Computed values

| compound | method | remark | result |
|---|---|---|---|
| monoclinic Bi2In4S9(001)/orthorhombic Sr3P4(010) heterojunction | r2SCAN+rVV10 with HSE06 band edges | - | band offset VBM(Bi2In4S9) − VBM(Sr3P4) -1.35 eV |
| tetragonal MgGeP2(001)/cubic CuBr(100) heterojunction | r2SCAN+rVV10 with HSE06 band edges | not checked against measurements | band offset VBM(MgGeP2) − VBM(CuBr) -0.53 eV; band offset CBM(MgGeP2) − CBM(CuBr) -0.63 eV |
| tetragonal ZnAl2Se4(001)/tetragonal K2HgO2(001) heterojunction, lattice match 2 | r2SCAN+rVV10 with HSE06 band edges | - | band offset VBM(ZnAl2Se4) − VBM(K2HgO2) 0.777 eV; band offset CBM(ZnAl2Se4) − CBM(K2HgO2) 0.719 eV |
| monoclinic SrNb2O6(010)/cubic AlAs(110) heterojunction | r2SCAN+rVV10 with HSE06 band edges | - | band offset VBM(SrNb2O6) − VBM(AlAs) -2.65 eV; band offset CBM(SrNb2O6) − CBM(AlAs) -0.116 eV |
| orthorhombic YAlO3(100)/monoclinic Zn3Mo2O9(001) heterojunction | r2SCAN+rVV10 with HSE06 band edges | - | band offset VBM(YAlO3) − VBM(Zn3Mo2O9) -0.695 eV; band offset CBM(YAlO3) − CBM(Zn3Mo2O9) 2.26 eV |
| cubic CdF2(110)/tetragonal SrZnF4(001) heterojunction | r2SCAN+rVV10 with HSE06 band edges | - | band offset VBM(CdF2) − VBM(SrZnF4) 0.405 eV; band offset CBM(CdF2) − CBM(SrZnF4) -2.03 eV |
| tetragonal ZnSnAs2(100)/cubic InP(100) heterojunction, lattice match 2 | r2SCAN+rVV10 | not checked against measurements | band offset VBM(ZnSnAs2) − VBM(InP) 0.50 eV; band offset CBM(ZnSnAs2) − CBM(InP) -0.28 eV |
| tetragonal Ba2ZrO4(001)/cubic CdTe(100) heterojunction | r2SCAN+rVV10 with HSE06 band edges | - | band offset VBM(Ba2ZrO4) − VBM(CdTe) -1.72 eV; band offset CBM(Ba2ZrO4) − CBM(CdTe) 1.60 eV |